Simulation summary

With r²SCAN, we obtain for a dilute Ni solute in AlB2-type ScB2 (P6/mmm) (remark: it replaces Sc) a ΔH_sol at saturation of 1.53 eV and a relaxation volume ΔV_rel of -6.7 Å³ per solute atom. Calculations on Al2VCl8 (aluminum vanadium chloride) (C2/c) with r2SCAN+U+rVV10 yield a net magnetization of 0.00 Bohr magnetons per atom. Calculations on a substitutional F impurity at the S site (F_S) in Cd4ZnS5 (cadmium zinc sulfide) (R3m) (site 3a at 0 0 0.65) with r2SCAN with HSE06 band edges (remark: further charges may be stable) yield a (+/-) level relative to the valence band maximum of 2.01 eV and a (+/-) level's depth below the conduction band minimum of 0.19 eV. Calculations on Na2LiTaS4 (sodium lithium tantalum sulfide) (P-42m) (+1% uniaxial strain along [100]) with r²SCAN yield a wavenumber of the lowest-lying optical phonon at the Brillouin zone centre (negative if imaginary) of 44.63 cm^-1. Calculations on Ti3Co2Au (P4/mmm) with r²SCAN yield a 450 nm reflectance of 51 %, a 550 nm reflectance of 43 %, a 633 nm reflectance of 47 % and a 650 nm reflectance of 48 %. With an estimate of Ce³⁺'s light (r2SCAN+U ΔSCF and a learned potential's force constants, scaled to measurement), we obtain for Ca2AlO3Br (P4/nmm) a predicted energy of the 5d–4f luminescence of Ce³⁺ of 3.23 eV. Calculations on Ni2Rh4Cu3 (C2/m) with r²SCAN yield a magnetic moment at the Ni site of 0.94 μ_B. With r²SCAN, we obtain for half-Heusler TiNiGe (F-43m) an electron Fröhlich coupling constant of 0.234, a polaronic binding energy of a conduction electron of 9.5 meV, a conduction-band polaron mass of 1.0 m_0, a hole Fröhlich parameter α_h of 0.277 and a binding energy of the hole polaron of 11 meV. Calculations on free holes in Ag5AsSe4 (P1) with HSE06 + SOC yield a maximum PF/τ at 300 K of 6.6 ×10¹⁰ W/(m K² s), a maximum PF/τ at 600 K of 15 ×10¹⁰ W/(m K² s) and a maximum PF/τ at 900 K of 20 ×10¹⁰ W/(m K² s). With r²SCAN, we obtain for Ti3CTe3 (P2_1/m) a real permittivity ε′ at 633 nm of 4.7 and an imaginary part of the dielectric constant at a wavelength of 633 nm of 13. Calculations on brezinaite (Cr3S4) (C2/m) with r²SCAN yield a relative change in magnetic moment per unit volumetric strain, (dM/M)/(dV/V) of 0.50 and an inverse volume compressibility of 75.0 GPa. Calculations on Pu2O(AsO4)2 (C2221) with r2SCAN+U yield a magnetic moment at the Pu site of 3.42 μ_B.